At the r2SCAN+rVV10 with HSE06 band edges level, the Al (111)/SrTe (100) interface (remark: this method failed a lab check: a barrier's change between two metals on one substrate) shows an electron barrier height of 0.815 eV and a hole barrier height of 1.38 eV.
At the r²SCAN level, a (010) slab of Ge2 Mn5 (Ibam, orthorhombic) (terminated by half a layer of Mn over Mn and Ge) shows a vacuum work function of 4.1 eV.
At the HSE06+D3 level, As1 Cu1 Si1 Te1 (R3m, rhombohedral) shows a volumetric mass density of 5.46 g/cm^3.
At the DD-RSH-CAM level, Sb_Ge in zinc-blende GeSi (F-43m, cubic) (remark: further charges may be stable) shows a (0/1+) defect level above the top of the valence band of 0.98 eV and a (0/1+) defect level below the bottom of the conduction band of 0.02 eV.
At the r2SCAN+U level, As1 Co1 Mn1 O6 (C2/c, monoclinic) shows an rms vibrational amplitude of cobalt along a single axis at T = 298 K of 0.063 Å, an rms vibrational amplitude of manganese along a single axis at T = 298 K of 0.053 Å, an rms vibrational amplitude of arsenic along a single axis at T = 298 K of 0.053 Å and an rms vibrational amplitude of oxygen along a single axis at T = 298 K of 0.065 Å.
According to r²SCAN, As6 Ba1 Pt4 (C2/c, monoclinic) has an elastic stiffness C46 of -1.6 GPa.
At the r²SCAN level, Cs1 Pd2 Rb3 Te4 (C2, monoclinic) shows a hole effective mass (harmonic mean over directions) of 0.631 m₀, a largest normal-mode wavenumber at the simulation cell's Brillouin-zone center of 190.3 cm^-1 and a ΔE_mix vs. Immm Cs₂PdTe₂ and Immm Rb₂PdTe₂ of 3.623 meV per atom.
According to r²SCAN, Ca2EuSbO6 (Pc) has a fully spin-polarised energy range at the top of the valence band of 0.26 eV and an energy of the other spin channel's band edge above the conduction band minimum of 3.81 eV.